First-principles data

* monoclinic Sr9FeO10 (No. 11): r2SCAN+U unit cell volume (Z = 2) 679.2 Å³
* tetragonal ZrScAg8 (No. 83): r2SCAN+SOC unit cell volume 178.0 Å³, number of formula units Z 1
* tetragonal AgTeSe2 (No. 123): r2SCAN+rVV10 unit cell volume 93.72 Å³, number of atoms in the cell 4
* orthorhombic InAlPAs (No. 25): r2SCAN+D3(BJ) unit cell volume 95.36 Å³, number of formula units Z 1
* monoclinic Ca2TiTeO6 (No. 12): DFT (PBE) unit cell volume 258.2 Å³, number of atoms in the cell 20
* LiCu3TiS4 (P-43m): B3LYP unit cell volume (Z = 1) 176.8 Å³
* tetragonal Pt5Si2 (No. 87): r2SCAN meta-GGA unit cell volume (28 atoms) 441.0 Å³, volume per atom 15.75 Å³
* Cs2SnF6 (P-3m1): r2SCAN meta-GGA unit cell volume (9 atoms) 173.3 Å³
* NaP (P212121): DFT (PBEsol) unit cell volume (Z = 8) 338.2 Å³
* trigonal GaTaCGe (No. 156): PET-OMat-S (machine-learned potential) unit cell volume 131.1 Å³, number of formula units Z 2
* monoclinic Ba3Sr2Au3 (No. 8): r2SCAN meta-GGA unit cell volume 1450 Å³, number of atoms in the cell 32
* rhombohedral PtNiTe2 (No. 160): DFT-LDA unit cell volume (hexagonal axes, 12 atoms) 247.7 Å³
* cubic NaAu3ZrTe4 (No. 215): MS1 unit cell volume (9 atoms) 272.8 Å³
* monoclinic K3Ta2AsS11 (No. 9): revTPSS unit cell volume (68 atoms) 1747 Å³
* hexagonal CaInAsO (No. 186): MS-PBEl unit cell volume (8 atoms) 176.2 Å³
* BaLuCo4O7 (Cc): r2SCAN+U unit cell volume 695.2 Å³, number of atoms in the cell 52
* orthorhombic Bi2Se3: r2SCAN+D4 unit cell volume (Z = 4) 575.2 Å³
* rhombohedral Sr3As2O8 (No. 166): PET-MAD-S 1.6 (machine-learned potential) unit cell volume (hexagonal axes, Z = 3) 543.2 Å³, volume per atom 13.93 Å³
* monoclinic RbLuAs2S7 (No. 5): r2SCAN+rVV10 unit cell volume (Z = 2) 595.5 Å³, volume per atom 27.07 Å³
* orthorhombic Ca4SbSe3 (No. 71): r2SCAN+rVV10 unit cell volume (Z = 4) 875.8 Å³
* tetragonal Fr5CuO2Te (No. 123): DFT (PBEsol) unit cell volume 345.0 Å³, number of formula units Z 1
* monoclinic NH4N5S4O (No. 12): r2SCAN+D4 unit cell volume (Z = 4) 737.4 Å³
* orthorhombic TaSi2 (No. 63): OFR2 unit cell volume 178.3 Å³, number of atoms in the cell 12
* tetragonal RbK3O2 (No. 132): r2SCAN meta-GGA unit cell volume 270.6 Å³, number of formula units Z 2